Calculations on NaUI6 (space group C2) with r²SCAN+U yield a shortest U–I bond length of 2.93 Å and a shortest Na–I bond length of 3.16 Å.

With PET-OMat-S (machine-learned potential), we obtain for tetragonal ordered Ta$_{1.25}$Nb$_{0.75}$Pt (space group I4mm, tetragonal) a polycrystalline shear wave velocity of 1.979 km s⁻¹ and a Debye temperature derived from elastic moduli of 255.7 K.

With r²SCAN+rVV10, we obtain for triclinic Rb$_{2}$GaNpCl$_{6}$ (space group P-1, triclinic) a μ$_{0M}$ of 0.14 T.

With r²SCAN+rVV10, we obtain for orthorhombic CoFeS$_{2}$ (space group Aem2, orthorhombic) a ratio of bulk modulus to shear modulus of 1.48, a speed of longitudinal sound waves of 3.95 km s⁻¹, a transverse sound velocity of 2.36 km s⁻¹, a mean sound velocity v$_{m}$ of 2.61 km s⁻¹, a characteristic Debye temperature Θ of 299 K and a minimum phonon thermal conductivity of 0.71 W/m·K.

Calculations on MgTe2O5 (space group Pbcn) with PBE0, of the electrons alone, at long wavelengths yield an optical birefringence of 0.104 and a refractive index (RI) of 1.963.

Calculations on a neutral Se-site vacancy in rhombohedral Pd$_{3}$Pb$_{2}$Se$_{2}$ (space group R-3m, rhombohedral) (28 atoms/cell) with r²SCAN yield an electronic DOS in a window of about ±0.4 eV centered on the Fermi energy of 0.347 states/eV per atom.

With PET-OMAD-S (machine-learned potential), we obtain for TaMoAs2 (space group Imm2) (remark: without LO-TO splitting) a highest optical phonon frequency at Γ of 274 1/cm.

With GGA-PBEsol, we obtain for zinc-blende ZnSe (space group F-43m) (+3% uniaxial strain along [111]) an energy difference ΔE with respect to the unstrained lattice of 5.911 meV/atom and a uniaxial stress (tension positive) of 2.943 GPa.